Computed values

DFT (r2SCAN) run on monoclinic Ir3Bi2S2 (space group C2/m) finished: energy above the hull (EAH) = 126 meV atom⁻¹, cohesive energy of the solid = 4.72 eV atom⁻¹, total DOS at the Fermi energy = 0.34 per eV per atom, band value of the electronic specific heat coefficient = 5.53 mJ/(mol K²), mass density = 11.98 g cm⁻³, ΔEf with SOC = -0.101 eV atom⁻¹
DFT (r2SCAN) run on Ca3Ga4 (space group Immm) finished: energy above the hull (EAH) = 12 meV atom⁻¹, cohesive energy of the solid = 3.07 eV atom⁻¹, total DOS at the Fermi energy = 0.53 per eV per atom, band value of the electronic specific heat coefficient = 8.82 mJ/(mol K²), mass density = 3.83 g cm⁻³
DFT (r2SCAN) run on orthorhombic HfNiRhCu (space group Pmmm) finished: energy above the hull (EAH) = 8 meV atom⁻¹, cohesive energy of the solid = 5.64 eV atom⁻¹, total DOS at the Fermi energy = 0.23 per eV per atom, band value of the electronic specific heat coefficient = 2.20 mJ/(mol K²), mass density = 12.14 g cm⁻³, ΔEf with SOC = -0.561 eV atom⁻¹
DFT (r2SCAN) run on tetragonal Sc2RuAl (space group P4/mmm) finished: energy above the hull (EAH) = 60 meV atom⁻¹, cohesive energy of the solid = 5.05 eV atom⁻¹, total DOS at the Fermi energy = 0.41 per eV per atom, band value of the electronic specific heat coefficient = 3.88 mJ/(mol K²), mass density = 5.13 g cm⁻³
DFT (r2SCAN) run on tetragonal GdMnON (space group P4/nmm) finished: energy above the hull (EAH) = 132 meV atom⁻¹, cohesive energy of the solid = 5.68 eV atom⁻¹, total DOS at the Fermi energy = 0.11 per eV per atom, band value of the electronic specific heat coefficient = 1.04 mJ/(mol K²), mass density = 6.78 g cm⁻³
DFT (r2SCAN) run on tetragonal Fe2Ni9Ga (space group P4/mmm) finished: energy above the hull (EAH) = 0.0 meV atom⁻¹, cohesive energy of the solid = 4.69 eV atom⁻¹, total DOS at the Fermi energy = 0.49 per eV per atom, band value of the electronic specific heat coefficient = 13.8 mJ/(mol K²), mass density = 8.99 g cm⁻³
DFT (r2SCAN) run on tetragonal Ti3MoZn2 (space group P4/mmm) finished: energy above the hull (EAH) = 12 meV atom⁻¹, cohesive energy of the solid = 3.99 eV atom⁻¹, total DOS at the Fermi energy = 0.81 per eV per atom, band value of the electronic specific heat coefficient = 11.46 mJ/(mol K²), mass density = 6.56 g cm⁻³
DFT (r2SCAN) run on monoclinic SrIn4 (space group C2/m) finished: energy above the hull (EAH) = 0.0 meV atom⁻¹, cohesive energy of the solid = 2.68 eV atom⁻¹, total DOS at the Fermi energy = 0.32 per eV per atom, band value of the electronic specific heat coefficient = 3.80 mJ/(mol K²), mass density = 6.38 g cm⁻³
DFT (r2SCAN) run on tetragonal Y2ZnGa (space group P4/mmm) finished: energy above the hull (EAH) = 39 meV atom⁻¹, cohesive energy of the solid = 3.68 eV atom⁻¹, total DOS at the Fermi energy = 0.68 per eV per atom, band value of the electronic specific heat coefficient = 6.40 mJ/(mol K²), mass density = 5.74 g cm⁻³
DFT (r2SCAN) run on rhombohedral CaMg2CuAu4 (space group R-3m) finished: energy above the hull (EAH) = 89 meV atom⁻¹, cohesive energy of the solid = 3.39 eV atom⁻¹, total DOS at the Fermi energy = 0.29 per eV per atom, band value of the electronic specific heat coefficient = 5.52 mJ/(mol K²), mass density = 10.31 g cm⁻³, ΔEf with SOC = -0.510 eV atom⁻¹
DFT (r2SCAN) run on monoclinic Co2NiPd6 (space group C2/m) finished: energy above the hull (EAH) = 16 meV atom⁻¹, cohesive energy of the solid = 4.31 eV atom⁻¹, total DOS at the Fermi energy = 0.75 per eV per atom, band value of the electronic specific heat coefficient = 16.02 mJ/(mol K²), mass density = 10.89 g cm⁻³
DFT (r2SCAN) run on tetragonal Sc2RuZnC (space group P4/mmm) finished: energy above the hull (EAH) = 29 meV atom⁻¹, cohesive energy of the solid = 5.22 eV atom⁻¹, total DOS at the Fermi energy = 0.24 per eV per atom, band value of the electronic specific heat coefficient = 2.90 mJ/(mol K²), mass density = 5.61 g cm⁻³
DFT (r2SCAN) run on orthorhombic Zr2Tc (space group Cmcm) finished: energy above the hull (EAH) = 0.0 meV atom⁻¹, cohesive energy of the solid = 6.19 eV atom⁻¹, total DOS at the Fermi energy = 0.67 per eV per atom, band value of the electronic specific heat coefficient = 4.74 mJ/(mol K²), mass density = 7.91 g cm⁻³
DFT (r2SCAN) run on ScCuGe2 (space group Cmcm) finished: energy above the hull (EAH) = 180 meV atom⁻¹, cohesive energy of the solid = 4.27 eV atom⁻¹, total DOS at the Fermi energy = 0.31 per eV per atom, band value of the electronic specific heat coefficient = 2.88 mJ/(mol K²), mass density = 6.20 g cm⁻³
DFT (r2SCAN) run on tetragonal MgAg2Sn (space group P4/mmm) finished: energy above the hull (EAH) = 44 meV atom⁻¹, cohesive energy of the solid = 2.76 eV atom⁻¹, total DOS at the Fermi energy = 0.28 per eV per atom, band value of the electronic specific heat coefficient = 2.60 mJ/(mol K²), mass density = 7.67 g cm⁻³, ΔEf with SOC = -0.078 eV atom⁻¹
DFT (r2SCAN) run on tetragonal Mg5AuIn (space group P4/mmm) finished: energy above the hull (EAH) = 1 meV atom⁻¹, cohesive energy of the solid = 2.36 eV atom⁻¹, total DOS at the Fermi energy = 0.31 per eV per atom, band value of the electronic specific heat coefficient = 5.11 mJ/(mol K²), mass density = 4.75 g cm⁻³, ΔEf with SOC = -0.314 eV atom⁻¹
DFT (r2SCAN) run on InAl2B28 (space group P1) finished: energy above the hull (EAH) = 9 meV atom⁻¹, cohesive energy of the solid = 5.92 eV atom⁻¹, total DOS at the Fermi energy = 0.05 per eV per atom, band value of the electronic specific heat coefficient = 3.7 mJ/(mol K²), mass density = 3.17 g cm⁻³
DFT (r2SCAN) run on monoclinic Cu3V4S8 (space group Cm) finished: energy above the hull (EAH) = 73 meV atom⁻¹, cohesive energy of the solid = 4.52 eV atom⁻¹, total DOS at the Fermi energy = 0.21 per eV per atom, band value of the electronic specific heat coefficient = 7.5 mJ/(mol K²), mass density = 4.25 g cm⁻³
DFT (r2SCAN) run on orthorhombic ErPd2Si (space group Pnma) finished: energy above the hull (EAH) = 0.0 meV atom⁻¹, total DOS at the Fermi energy = 0.31 per eV per atom, band value of the electronic specific heat coefficient = 2.96 mJ/(mol K²), mass density = 9.88 g cm⁻³
DFT (r2SCAN) run on tetragonal MgCrRh2 (space group P4/mmm) finished: energy above the hull (EAH) = 27 meV atom⁻¹, cohesive energy of the solid = 4.32 eV atom⁻¹, total DOS at the Fermi energy = 0.76 per eV per atom, band value of the electronic specific heat coefficient = 7.20 mJ/(mol K²), mass density = 8.28 g cm⁻³
DFT (r2SCAN) run on Mo3Al2C (space group P4132) finished: energy above the hull (EAH) = 61 meV atom⁻¹, cohesive energy of the solid = 5.48 eV atom⁻¹, total DOS at the Fermi energy = 0.61 per eV per atom, band value of the electronic specific heat coefficient = 8.64 mJ/(mol K²), mass density = 7.30 g cm⁻³ [experiment: Sommerfeld coefficient = 18 mJ/(mol K²) (β-Mn type, polycrystal, specific heat)]
DFT (r2SCAN) run on cubic Nb6MnSn (space group Pm-3) finished: energy above the hull (EAH) = 14 meV atom⁻¹, cohesive energy of the solid = 5.74 eV atom⁻¹, total DOS at the Fermi energy = 0.90 per eV per atom, band value of the electronic specific heat coefficient = 16.88 mJ/(mol K²), mass density = 8.45 g cm⁻³, ΔEf with SOC = -0.107 eV atom⁻¹
DFT (r2SCAN) run on tetragonal Ca2Pt3AuAl4 (space group P-4m2) finished: energy above the hull (EAH) = 41 meV atom⁻¹, cohesive energy of the solid = 4.89 eV atom⁻¹, total DOS at the Fermi energy = 0.48 per eV per atom, band value of the electronic specific heat coefficient = 11.4 mJ/(mol K²), mass density = 8.44 g cm⁻³, ΔEf with SOC = -0.980 eV atom⁻¹
DFT (r2SCAN) run on IrPdSi (space group Pnma) finished: energy above the hull (EAH) = 21 meV atom⁻¹, cohesive energy of the solid = 5.92 eV atom⁻¹, total DOS at the Fermi energy = 0.53 per eV per atom, band value of the electronic specific heat coefficient = 3.72 mJ/(mol K²), mass density = 12.79 g cm⁻³, ΔEf with SOC = -0.609 eV atom⁻¹
DFT (r2SCAN) run on BaYAu2Ge2 (space group P-3m1) finished: energy above the hull (EAH) = 8 meV atom⁻¹, cohesive energy of the solid = 4.29 eV atom⁻¹, total DOS at the Fermi energy = 0.61 per eV per atom, band value of the electronic specific heat coefficient = 8.64 mJ/(mol K²), mass density = 8.71 g cm⁻³, ΔEf with SOC = -0.849 eV atom⁻¹
DFT (r2SCAN) run on tetragonal Y5NiCu4 (space group P4/mmm) finished: energy above the hull (EAH) = 36 meV atom⁻¹, cohesive energy of the solid = 4.32 eV atom⁻¹, total DOS at the Fermi energy = 0.63 per eV per atom, band value of the electronic specific heat coefficient = 14.7 mJ/(mol K²), mass density = 6.16 g cm⁻³
DFT (r2SCAN) run on hexagonal Y3Mg3Pt2Ag (space group P-62m) finished: energy above the hull (EAH) = 8 meV atom⁻¹, cohesive energy of the solid = 4.29 eV atom⁻¹, total DOS at the Fermi energy = 0.77 per eV per atom, band value of the electronic specific heat coefficient = 16.29 mJ/(mol K²), mass density = 7.08 g cm⁻³, ΔEf with SOC = -0.757 eV atom⁻¹
r2SCAN+rVV10 run on orthorhombic Ba6SbS4 (space group Cmcm) finished: energy above the hull (EAH) = 32 meV atom⁻¹, cohesive energy of the solid = 4.64 eV atom⁻¹, total DOS at the Fermi energy = 0.16 per eV per atom, band value of the electronic specific heat coefficient = 4.2 mJ/(mol K²), mass density = 4.49 g cm⁻³, ΔEf with SOC = -2.056 eV atom⁻¹
DFT (r2SCAN) run on orthorhombic Co2Ni5Pd (space group Immm) finished: energy above the hull (EAH) = 94 meV atom⁻¹, cohesive energy of the solid = 4.53 eV atom⁻¹, total DOS at the Fermi energy = 1.07 per eV per atom, band value of the electronic specific heat coefficient = 20.08 mJ/(mol K²), mass density = 9.53 g cm⁻³
DFT (r2SCAN) run on Ca2YAu2 (space group P4/mbm) finished: energy above the hull (EAH) = 50 meV atom⁻¹, cohesive energy of the solid = 3.75 eV atom⁻¹, total DOS at the Fermi energy = 0.57 per eV per atom, band value of the electronic specific heat coefficient = 6.75 mJ/(mol K²), mass density = 7.07 g cm⁻³, ΔEf with SOC = -0.736 eV atom⁻¹
DFT (r2SCAN) run on monoclinic La2GaAl (space group P2_1/m) finished: energy above the hull (EAH) = 22 meV atom⁻¹, cohesive energy of the solid = 4.13 eV atom⁻¹, total DOS at the Fermi energy = 0.68 per eV per atom, band value of the electronic specific heat coefficient = 6.36 mJ/(mol K²), mass density = 5.39 g cm⁻³
DFT (r2SCAN) run on monoclinic BaCu3Zn9 (space group C2/m) finished: energy above the hull (EAH) = 99 meV atom⁻¹, cohesive energy of the solid = 2.17 eV atom⁻¹, total DOS at the Fermi energy = 0.39 per eV per atom, band value of the electronic specific heat coefficient = 12.0 mJ/(mol K²), mass density = 7.38 g cm⁻³